formula  theory  total magnetic moment per formula unit [μB]
double perovskite lead scandium antimonate  r2SCAN meta-GGA  0.00